Cd2SeTe (space group P3m1) was studied in r2SCAN, where its unit cell volume equals 128.0 Å³ and its number of formula units Z equals 1. MgSc2SnO6 (space group P-3m1) was studied in HSE06+D3, where its unit cell volume equals 122.2 Å³ and its number of formula units Z equals 1.